First-principles data

Within r2SCAN+rVV10, molybdenum chloride (MoCl3) (P63/mcm) is found to have a conventional cell volume (8 atoms) of 206.4 Å³. Within HSE06 hybrid DFT, intermetallic Cd2AgAu5 (I4/mmm) is found to have a conventional cell volume of 289.9 Å³ and a number of atoms in the cell of 16. Er2O2Se (P-3m1) was studied in MS-PBEl, where its conventional cell volume (5 atoms) equals 85.95 Å³ and its volume per atom equals 17.19 Å³. Within DFT (PBE), rhenium molybdenum oxide (ReMoO5) (Cc) is found to have a conventional cell volume of 332.4 Å³ and a number of atoms in the cell of 28. Cr(NH3)2HP2O7·3H2O (P-1) was studied in r2SCAN+U+rVV10, where its conventional cell volume (Z = 2) equals 486.6 Å³. Within DFT (PBEsol), intermetallic SrPd2Al3 (P6/mmm) is found to have a conventional cell volume of 111.1 Å³ and a number of formula units Z of 1. lanthanum nickel germanide (LaNiGe2) (R-3m) was studied in HSE06 hybrid DFT, where its conventional cell volume (hexagonal axes) equals 232.7 Å³ and its number of atoms in the cell equals 12. Within r2SCAN meta-GGA, Al3SiBC4 (R3m) is found to have a conventional cell volume (hexagonal axes, Z = 3) of 299.2 Å³. NaIO2F2 (Cmcm) was studied in DFT (PBEsol), where its conventional cell volume (Z = 4) equals 373.2 Å³. Within DFT (PBEsol), strontium lead hafnium oxide (SrPbHf2O6) (P4/mmm) is found to have a conventional cell volume of 139.8 Å³, a number of atoms in the cell of 10 and a volume per atom of 13.98 Å³. HfSi3C4 (P3m1) was studied in DFT (PBE), where its conventional cell volume (16 atoms) equals 189.1 Å³ and its volume per atom equals 11.82 Å³. Cs2Ba(O2)2 (I-42d) was studied in r2SCAN meta-GGA, where its conventional cell volume equals 641.5 Å³, its number of formula units Z equals 4 and its volume per atom equals 22.91 Å³. potassium arsenide (K5As4) (C2/m) was studied in r2SCAN meta-GGA, where its conventional cell volume (Z = 2) equals 580.1 Å³. intermetallic MgAu2Al (Fm-3m) was studied in EAM (force field), where its conventional cell volume (Z = 4) equals 292.6 Å³. Within DFT-LDA, Ge2ZrTiO6 (Pmm2) is found to have a conventional cell volume of 126.2 Å³ and a number of atoms in the cell of 10. cadmium zinc oxide (Cd2Zn3O5) (I-4m2) was studied in PET-OMat-S (machine-learned potential), where its conventional cell volume equals 281.8 Å³ and its number of formula units Z equals 2. intermetallic ErNi6Sn6 (P6/mmm) was studied in DFT (PBE), where its conventional cell volume (13 atoms) equals 220.2 Å³. Within r2SCAN meta-GGA, gallium hafnium nitride (GaHfN2) (P3m1) is found to have a conventional cell volume of 921.6 Å³, a number of atoms in the cell of 80 and a volume per atom of 11.52 Å³. indium zirconium fluoride (InZrF7) (P21) was studied in r2SCAN+rVV10, where its conventional cell volume (18 atoms) equals 240.5 Å³. vanadium oxide (VO) (P-62m) was studied in DFT (PBEsol) (remark: doubtful), where its conventional cell volume equals 56.67 Å³, its number of formula units Z equals 3 and its volume per atom equals 9.445 Å³. Within r2SCAN meta-GGA, In7P2As2Sb3 (R3m) is found to have a conventional cell volume (hexagonal axes) of 1281 Å³ and a number of atoms in the cell of 42. intermetallic MnRh4CuGa2 (P4/mmm) was studied in PET-OMat-S (machine-learned potential), where its conventional cell volume equals 108.8 Å³, its number of formula units Z equals 1 and its volume per atom equals 13.60 Å³. Within r2SCAN+D3(BJ), Sc5SeS4 (Immm) is found to have a conventional cell volume of 357.4 Å³ and a number of atoms in the cell of 20. ScBN2 (R3m) was studied in PET-OMat-S (machine-learned potential), where its conventional cell volume (hexagonal axes) equals 122.5 Å³, its number of formula units Z equals 3 and its volume per atom equals 10.21 Å³. chromium gallium boride (Cr3GaB4) (Pmmm) was studied in PET-OMat-S (machine-learned potential), where its conventional cell volume equals 70.58 Å³ and its number of formula units Z equals 1. Within r2SCAN meta-GGA, chalcopyrite MgSiAs2 is found to have a conventional cell volume (Z = 4) of 373.9 Å³. PuCm2O6 (P-3m1) was studied in r2SCAN+U, where its conventional cell volume equals 119.1 Å³, its number of atoms in the cell equals 9 and its volume per atom equals 13.23 Å³. Cs4Tl4Te4SeS (P-1) was studied in GAM, where its conventional cell volume equals 666.5 Å³ and its number of formula units Z equals 1. CdWN2 (P63mc) was studied in DFT (PBEsol), where its conventional cell volume (8 atoms) equals 94.81 Å³. ScAlN2 (R-3m) was studied in DFT-LDA, where its conventional cell volume (hexagonal axes) equals 114.5 Å³ and its number of formula units Z equals 3. Zr3BS3 (P21/m) was studied in r2SCAN meta-GGA, where its conventional cell volume equals 266.6 Å³, its number of formula units Z equals 2 and its volume per atom equals 19.04 Å³. lead gallium oxide (PbGa4O7) (Pmn21) was studied in r2SCAN meta-GGA, where its conventional cell volume (24 atoms) equals 347.8 Å³ and its volume per atom equals 14.49 Å³.